BiTeBr [P3m1] was studied in r2SCAN+rVV10, where its Br-site Vzz equals 3.86 ×10²¹ V/m², its EFG asymmetry parameter η at the Br site equals 0.00, its magnitude of the Br quadrupole coupling constant equals 28.8 MHz and its highest zero-field quadrupole resonance frequency of the Br nuclei equals 14.4 MHz.

Within r2SCAN+rVV10, C14H18N4O2S2Si [C2] is found to have a H–C nearest-neighbor distance of 1.08 Å, a N–C nearest-neighbor distance of 1.18 Å, a C–O nearest-neighbor distance of 1.30 Å, a C–S nearest-neighbor distance of 1.60 Å and a Si–O nearest-neighbor distance of 1.76 Å.

Within r2SCAN, CoSn4 [P4/nbm] (+0.5% biaxial strain in the (001) plane) (remark: doubtful) is found to have a volume per atom of 23 Å³ per atom.

GdTl3 [Pm-3m] was studied in r2SCAN, where its modulus of rigidity equals 19.1 GPa, its elastic modulus equals 51.1 GPa, its Poisson's ratio equals 0.34, its calculated density equals 11.9 g/cc, its incompressibility K equals 53.4 GPa and its universal anisotropy index A^U equals 0.33.

ZrZn2Ga [P4/mmm] was studied in r2SCAN, where its reflectivity for light of wavelength 450 nm equals 51 %, its reflectivity for light of wavelength 550 nm equals 48 %, its reflectivity for light of wavelength 633 nm equals 41 % and its reflectivity for light of wavelength 650 nm equals 41 %.

Electrons in LiNb3O8 [P21/c] was studied in r2SCAN with spin–orbit coupling (remark: The electrons are so heavy that they may hop rather than move in bands, which the calculation assumes), where its thermoelectric power at 300 K and a carrier density of 1e+18 cm⁻³ equals -690 μV/K, its thermoelectric power at 300 K and a carrier density of 1e+19 cm⁻³ equals -492 μV/K, its thermoelectric power at 300 K and a carrier density of 1e+20 cm⁻³ equals -296 μV/K and its thermoelectric power at 300 K and a carrier density of 1e+21 cm⁻³ equals -113 μV/K.

Within SG4, Ca6Si2O [Fm-3m] is found to have a lowest optical-branch frequency at the BZ center (negative for an imaginary mode) of -68.26 cm^-1.

Within r2SCAN+rVV10, NpO2Br [P21/m] is found to have an average Bader volume of Np of 15.7 Å³, an average Bader volume of O of 14.3 Å³ and an average Bader volume of Br of 36.9 Å³.

YAl4N5 [R3m] was studied in r2SCAN, where its net magnetic moment μ equals 0.0 μB/atom.

Within PBEsol, Tl3Ga5C6 [Pm] is found to have an E_form of 1.0 eV atom⁻¹.

NiRh14Al [P4/mmm] was studied in r2SCAN, where its unscreened plasma frequency equals 4.95 eV, its rms band velocity at the Fermi level equals 3.40 ×10⁵ m/s, its interconnect figure of merit ρλ equals 7.84 ×10⁻¹⁶ Ω m², its minimum plasma frequency equals 4.12 eV, its largest principal plasma frequency equals 5.32 eV and its ρλ product along the best axis equals 7.03 ×10⁻¹⁶ Ω m².

Within PBEsol, Ba3OS2 [P-3m1] is found to have a lowest optical-branch frequency at the BZ center (negative for an imaginary mode) of 53.83 cm^-1, an average electronic part of the relative permittivity of 4.984, an isotropically averaged refractive index n(λ → ∞) of 2.232 and a Δn (ne − no) of 0.014.

Within r2SCAN+rVV10, a hexagonal NdGa2(10-12)/tetragonal Ga2AsP(100) [zincblende (110)] junction (remark: this method failed a lab check: work of separation) is found to have a work per unit area to separate the interface into two free surfaces of 1.73 J m⁻².

Zr2ON2 [P1] was studied in r2SCAN, where its highest linear electro-optical (Pockels) coefficient equals 3.60 pm/V, its max. electro-optic FOM (n³r) equals 67.9 pm/V and its largest n³r divided by the dielectric constant along the field equals 2.39 pm/V.

Within r2SCAN, BaPrNpO6 [P-31c] is found to have a Np–O nearest-neighbor distance of 2.02 Å, a Pr–O nearest-neighbor distance of 2.39 Å and a Ba–O nearest-neighbor distance of 2.73 Å.

Ba5ScO6(131) [C2/m] was studied in r2SCAN, where its surface energy γ equals 0.3 J m⁻².

TiV2O6 [Cm] was studied in r2SCAN+U, where its electron density-of-states effective mass equals 9.7 m0, its CB effective density of states at 300 K equals 7.5e+20 cm^-3, its separation between the lowest conduction band and the next one of the same spin equals 0.20 eV, its effective mass (holes) equals 17 m0, its mdh* equals 19 m0 and its effective density of states in the valence band at 300 K equals 2e+21 cm^-3.

Electrons in Ba3SrGe2 [Ibam] was studied in r2SCAN with spin–orbit coupling (remark: The undoped crystal's own electrons and holes change the coefficient by 10 μV/K or more up to 10¹⁸ per cm³ at 300 K, up to 10¹⁹ at 600 K and up to 10²⁰ at 900 K, and the second set's often at heavier doping and lower temperature too. Those values hang on the gap, and on giving electrons and holes the same relaxation time. r2SCAN usually makes a gap too narrow. HSE06 gives these bands a gap of 0.24 eV), where its max. power factor/τ (Seebeck magnitude ≥ 100 μV/K, T = 300 K) equals 2.0 ×10¹⁰ W/(m K² s), its max. power factor/τ (Seebeck magnitude ≥ 100 μV/K, T = 600 K) equals 5.7 ×10¹⁰ W/(m K² s) and its max. power factor/τ (Seebeck magnitude ≥ 100 μV/K, T = 900 K) equals 19 ×10¹⁰ W/(m K² s).

SrLa2HfO6 [R-3] was studied in r2SCAN (remark: without LO-TO splitting), where its highest optical phonon frequency at Γ equals 667 cm^-1.

LaScNi2Al4 [Amm2] was studied in r2SCAN, where its mean interband ε″ (800–2500 nm) equals 30.

Sr12P5N2 [C2/m] was studied in r2SCAN+rVV10, where its N-site Vzz equals -0.82 ×10²¹ V/m², its EFG asymmetry parameter η at the N site equals 0.65, its magnitude of the N quadrupole coupling constant equals 0.405 MHz and its highest zero-field quadrupole resonance frequency of the N nuclei equals 0.369 MHz.

CLYC (Cs2LiYCl6) was studied in r2SCAN+rVV10, where its average on-site IFC (Cs) equals 26 N/m, its average on-site IFC (Li) equals 20 N/m, its average on-site IFC (Y) equals 176 N/m and its average on-site IFC (Cl) equals 55 N/m.

Nb2N [Pbcn] (spin-orbit: if heavy) was studied in r2SCAN, where its ρph(300 K) along the best-conducting direction (r2SCAN, SOC-corrected where applicable) equals 23.47 micro-ohm cm, its maximum-to-minimum directional resistivity ratio from r2SCAN with any spin-orbit coupling correction equals 2.09, its phonon-limited electrical resistivity at 77 K from the Ziman formula equals 4.19 micro-ohm cm, its phonon-limited TCR at 300 K (r2SCAN, including any SOC correction) equals 0.396 % per K, its electron transport relaxation time τtr at 300 K (Drude model, r2SCAN, incl. any SOC correction) equals 9.2 fs and its unscreened free-carrier plasma energy (r2SCAN meta-GGA, any SOC correction included) equals 3.86 eV.

BaIn2TeSe3 [C2] (-1% biaxial strain in the (100) plane) was studied in r2SCAN, where its lowest optical-branch frequency at the BZ center (negative for an imaginary mode) equals 32.98 cm^-1, its average electronic part of the relative permittivity equals 6.153 and its isotropically averaged refractive index n(λ → ∞) equals 2.481.